First-principles data

crystal	space group	system	theory	remark	result
ZrO2	Pca21	B on O's site, site 4a at 0.23 0.96 0.75	DD-RSH-CAM	-	(3+/1+) thermodynamic transition level above the valence band edge 4.65 eV; (3+/1+) thermodynamic transition level below the conduction band edge 1.79 eV
TbBi$_{2}$O$_{4}$Br	P4/mmm, no. 123	Tb monovacancy (VTb)	r2SCAN with HSE06 band edges	further charges may be stable; 4f levels left out	(1+/2-) thermodynamic transition level above the valence band edge 0.60 eV; (1+/2-) thermodynamic transition level below the conduction band edge 1.67 eV; (2-/3-) thermodynamic transition level above the valence band edge 0.94 eV; (2-/3-) thermodynamic transition level below the conduction band edge 1.34 eV
T-yttrium tantalate	I4$_{1}$/a, no. 88	Y on the Ta site (YTa)	r2SCAN with HSE06 band edges	further charges may be stable	(0/1-) thermodynamic transition level above the valence band edge 1.17 eV; (0/1-) thermodynamic transition level below the conduction band edge 4.88 eV; (1-/2-) thermodynamic transition level above the valence band edge 1.22 eV; (1-/2-) thermodynamic transition level below the conduction band edge 4.83 eV
melt-quenched amorphous O$_{60}$Al$_{40}$	-	substitutional Se impurity at the O site (SeO), ⟨…⟩ over sites	DFT-r2SCAN	the same calculation in HSE06 failed its lab check; a learned potential made the glass	(2+/1+) thermodynamic transition level above the valence band edge 1.00 eV; (1+/0) thermodynamic transition level above the valence band edge 0.91 eV; (0/1-) thermodynamic transition level above the valence band edge 4.69 eV; (2+/0) thermodynamic transition level above the valence band edge 0.96 eV
RbCu2VS4	Ama2	Cu on V's site	DFT-HSE06	-	(1+/1-) thermodynamic transition level above the valence band edge 0.70 eV; (1+/1-) thermodynamic transition level below the conduction band edge 1.45 eV; (1-/2-) thermodynamic transition level above the valence band edge 1.53 eV; (1-/2-) thermodynamic transition level below the conduction band edge 0.62 eV
KSbF6	Ia-3	F vacancy	r2SCAN with HSE06 band edges	By its imaginary polar vibration the perfect crystal would distort at 0 K, and these numbers are for the undistorted form	(1+/0) thermodynamic transition level above the valence band edge 4.57 eV; (1+/0) thermodynamic transition level below the conduction band edge 3.21 eV; (0/1-) thermodynamic transition level above the valence band edge 5.60 eV; (0/1-) thermodynamic transition level below the conduction band edge 2.19 eV
K-phase YSiO$_{2}$N	C2/c, no. 15	substitutional C impurity at the O site (CO), frac. coords [0.16, 0.48, 0.7], Wyckoff symbol 8f	DFT-HSE06	By its imaginary polar vibration the perfect crystal would distort at 0 K, and these numbers are for the undistorted form	(4+/2+) thermodynamic transition level above the valence band edge 1.65 eV; (4+/2+) thermodynamic transition level below the conduction band edge 4.12 eV; (2+/1+) thermodynamic transition level above the valence band edge 2.24 eV; (2+/1+) thermodynamic transition level below the conduction band edge 3.53 eV
Cu2CdSiSe4	Pmn21	In on Cd's site	DD-RSH-CAM	-	(1+/0) thermodynamic transition level above the valence band edge 1.80 eV; (1+/0) thermodynamic transition level below the conduction band edge 0.33 eV; (0/1-) thermodynamic transition level above the valence band edge 1.82 eV; (0/1-) thermodynamic transition level below the conduction band edge 0.31 eV
pseudocubic Si3P4	P-43m	S on P's site	DFT-HSE06	further charges may be stable	(1+/0) thermodynamic transition level above the valence band edge 0.97 eV; (1+/0) thermodynamic transition level below the conduction band edge 0.04 eV
Ca$_{3}$MgO$_{4}$ (calcium magnesium oxide)	Cmmm, no. 65	O monovacancy (VO), Wyckoff position 4h (0.26, 0, 0.5)	DD-RSH-CAM	further charges may be stable	(2+/1+) thermodynamic transition level above the valence band edge 3.53 eV; (2+/1+) thermodynamic transition level below the conduction band edge 3.78 eV; (1+/0) thermodynamic transition level above the valence band edge 4.87 eV; (1+/0) thermodynamic transition level below the conduction band edge 2.44 eV
chalcopyrite CdSiSb$_{2}$	-	Si on the Sb site (SiSb)	r2SCAN+rVV10 with HSE06 band edges	-	(0/1-) thermodynamic transition level above the valence band edge 0.01 eV; (0/1-) thermodynamic transition level below the conduction band edge 0.93 eV
SiSeS	C2/m, no. 12	substitutional F impurity at the S site (FS)	DFT-HSE06	-	(1+/0) thermodynamic transition level above the valence band edge 1.23 eV; (1+/0) thermodynamic transition level below the conduction band edge 1.91 eV; (0/1-) thermodynamic transition level above the valence band edge 2.13 eV; (0/1-) thermodynamic transition level below the conduction band edge 1.01 eV
InAsS$_{3}$	Pnma, no. 62	native As interstitial ($\mathrm{As_{i}}$)	r2SCAN+rVV10 with HSE06 band edges	-	(3+/1+) thermodynamic transition level above the valence band edge 1.44 eV; (3+/1+) thermodynamic transition level below the conduction band edge 0.22 eV
La3Mo4O16F	P-1	Zr on La's site, site 2i at 0.22 0.72 0.38	DD-RSH-CAM	further charges may be stable	(1+/0) thermodynamic transition level above the valence band edge 5.20 eV; (1+/0) thermodynamic transition level below the conduction band edge 1.56 eV; (0/1-) thermodynamic transition level above the valence band edge 6.74 eV; (0/1-) thermodynamic transition level below the conduction band edge 0.02 eV
chalcopyrite silver gallium telluride	-	substitutional N impurity at the Te site (NTe)	DFT-HSE06	-	(0/1-) thermodynamic transition level above the valence band edge 0.03 eV; (0/1-) thermodynamic transition level below the conduction band edge 1.24 eV
beta-silicon nitride	P6$_{3}$/m, no. 176	substitutional Ge impurity at the Si site (GeSi)	DD-RSH-CAM	-	(0/2-) thermodynamic transition level above the valence band edge 5.60 eV; (0/2-) thermodynamic transition level below the conduction band edge 1.31 eV
Cu$_{2}$WO$_{4}$ (copper tungsten oxide)	P-1, no. 2	substitutional C impurity at the O site (CO), 2i site at (0.13, 0.66, 0.6)	r2SCAN with HSE06 band edges	-	(1-/2-) thermodynamic transition level above the valence band edge 1.74 eV; (1-/2-) thermodynamic transition level below the conduction band edge 0.60 eV
matlockite-type bismuth oxychloride	-	H interstitial defect ($\mathrm{H_{i}}$)	DFT-HSE06	-	(1+/1-) thermodynamic transition level above the valence band edge 3.39 eV; (1+/1-) thermodynamic transition level below the conduction band edge 0.19 eV
Na$_{2}$Ca$_{3}$B$_{5}$O$_{8}$(SO$_{4}$)$_{2}$(OH)$_{2}$Cl	C2/c, no. 15	substitutional Li impurity at the Ca site (LiCa), atomic position 4e: 0, 0.39, 0.25	r2SCAN with HSE06 band edges	further charges may be stable	(0/1-) thermodynamic transition level above the valence band edge 1.95 eV; (0/1-) thermodynamic transition level below the conduction band edge 5.56 eV
AgAlGe$_{2}$O$_{6}$	C2/c, no. 15	substitutional Ga impurity at the Ge site (GaGe)	r2SCAN with HSE06 band edges	further charges may be stable	(0/1-) thermodynamic transition level above the valence band edge 1.42 eV; (0/1-) thermodynamic transition level below the conduction band edge 1.82 eV
GeSb$_{2}$Te$_{4}$ (GST124)	R3m, no. 160	substitutional Sn impurity at the Sb site (SnSb), Wyckoff position 3a (0, 0, 0.57)	DD-RSH-CAM	-	(0/1-) thermodynamic transition level above the valence band edge 0.00 eV; (0/1-) thermodynamic transition level below the conduction band edge 0.34 eV
langasite-type Ca$_{3}$Al$_{3}$NbSi$_{2}$O$_{14}$	-	Nb monovacancy (VNb)	DFT-HSE06	-	(3+/2+) thermodynamic transition level above the valence band edge 0.93 eV; (3+/2+) thermodynamic transition level below the conduction band edge 4.66 eV; (0/1-) thermodynamic transition level above the valence band edge 1.80 eV; (0/1-) thermodynamic transition level below the conduction band edge 3.79 eV
Bi2GeO5	Cmc21	F on O's site, site 8b at 0.1 0.17 0.41	r2SCAN with HSE06 band edges	-	(1+/1-) thermodynamic transition level above the valence band edge 2.85 eV; (1+/1-) thermodynamic transition level below the conduction band edge 0.91 eV
Bi$_{4}$Ta$_{2}$O$_{11}$ (bismuth tantalum oxide)	P-1, no. 2	H interstitial defect ($\mathrm{H_{i}}$)	DD-RSH-CAM	-	(1+/1-) thermodynamic transition level above the valence band edge 3.79 eV; (1+/1-) thermodynamic transition level below the conduction band edge 0.88 eV